First-principles data

LiSrGaN<sub>2</sub> (C2/m) was studied in derived from r2SCAN and from the RPA on formation and cohesion (on r2SCAN's orbitals), where its random-phase approximation energy of formation relative to the DFT value equals 0.024 eV/atom.